DFT results

[DFT (r2SCAN)] Ni4GaGe [Pmc21, no. 26]: spectral extent of optical hyperbolicity = 0.00 eV, avg. Im ε_inter for λ from 800 to 2500 nm = 54
[DFT (r2SCAN)] Mg8PtAu2 [C2/m, no. 12]: spectral extent of optical hyperbolicity = 0.00 eV, avg. Im ε_inter for λ from 800 to 2500 nm = 35
[DFT (r2SCAN)] LaNiZn [C2/m, no. 12]: spectral extent of optical hyperbolicity = 0.00 eV, avg. Im ε_inter for λ from 800 to 2500 nm = 37
[DFT (r2SCAN)] CrFe6Ge [P4/mmm, no. 123]: spectral extent of optical hyperbolicity = 0.00 eV, avg. Im ε_inter for λ from 800 to 2500 nm = 38
[DFT (r2SCAN)] IrZn [P-6m2, no. 187]: spectral extent of optical hyperbolicity = 0.00 eV, avg. Im ε_inter for λ from 800 to 2500 nm = 18
[DFT (r2SCAN)] Mg5Zn2Al [P63/mmc, no. 194]: spectral extent of optical hyperbolicity = 0.00 eV, avg. Im ε_inter for λ from 800 to 2500 nm = 47
[DFT (r2SCAN)] Pd2ZnIn [P4/mmm, no. 123]: spectral extent of optical hyperbolicity = 0.00 eV, avg. Im ε_inter for λ from 800 to 2500 nm = 8.5
[DFT (r2SCAN)] Ho2Cu2In [P4/mbm, no. 127]: spectral extent of optical hyperbolicity = 0.00 eV, avg. Im ε_inter for λ from 800 to 2500 nm = 32
[DFT (r2SCAN)] Pr4Pd10In21 [C2/m, no. 12]: spectral extent of optical hyperbolicity = 0.00 eV, avg. Im ε_inter for λ from 800 to 2500 nm = 42
[DFT (r2SCAN)] SrPtAuSn2 [P4/nmm, no. 129]: spectral extent of optical hyperbolicity = 0.00 eV, avg. Im ε_inter for λ from 800 to 2500 nm = 27
[DFT (r2SCAN)] YZrCu [P4/nmm, no. 129]: spectral extent of optical hyperbolicity = 0.00 eV, avg. Im ε_inter for λ from 800 to 2500 nm = 33
[DFT (r2SCAN)] CaScAgAu [P4mm, no. 99]: spectral extent of optical hyperbolicity = 0.00 eV, avg. Im ε_inter for λ from 800 to 2500 nm = 27
[DFT (r2SCAN)] ZnAl [R-3m]: spectral extent of optical hyperbolicity = 0.00 eV, avg. Im ε_inter for λ from 800 to 2500 nm = 57
[DFT (r2SCAN)] Ca2Au5Sn [I4mm, no. 107]: spectral extent of optical hyperbolicity = 0.00 eV, avg. Im ε_inter for λ from 800 to 2500 nm = 35
[DFT (r2SCAN)] La3Cu2Sn7 [Cmmm, no. 65]: spectral extent of optical hyperbolicity = 0.00 eV, avg. Im ε_inter for λ from 800 to 2500 nm = 52
[DFT (r2SCAN)] Ba2AuZnSn2 [P-6m2, no. 187]: spectral extent of optical hyperbolicity = 0.14 eV, avg. Im ε_inter for λ from 800 to 2500 nm = 18
[DFT (r2SCAN)] LaMg7Ag5 [Imm2]: spectral extent of optical hyperbolicity = 0.00 eV, avg. Im ε_inter for λ from 800 to 2500 nm = 52
[DFT (r2SCAN)] BaSr2LaPd [P4/mmm]: spectral extent of optical hyperbolicity = 0.00 eV, avg. Im ε_inter for λ from 800 to 2500 nm = 26
[DFT (r2SCAN)] Mg3CuAg2 [P4/mmm]: spectral extent of optical hyperbolicity = 0.00 eV, avg. Im ε_inter for λ from 800 to 2500 nm = 15
[DFT (r2SCAN)] Zr3AgC [Cmcm, no. 63]: spectral extent of optical hyperbolicity = 0.00 eV, avg. Im ε_inter for λ from 800 to 2500 nm = 33
[DFT (r2SCAN)] La2PdAl3 [R-3m]: spectral extent of optical hyperbolicity = 0.00 eV, avg. Im ε_inter for λ from 800 to 2500 nm = 41
[DFT (r2SCAN)] YPd2Al [P63/mmc, no. 194]: spectral extent of optical hyperbolicity = 0.00 eV, avg. Im ε_inter for λ from 800 to 2500 nm = 29
[DFT (r2SCAN)] Pd5AgP2 [Immm, no. 71]: spectral extent of optical hyperbolicity = 0.00 eV, avg. Im ε_inter for λ from 800 to 2500 nm = 37
[DFT (r2SCAN)] BaAg2Zn [R-3m, no. 166]: spectral extent of optical hyperbolicity = 0.00 eV, avg. Im ε_inter for λ from 800 to 2500 nm = 31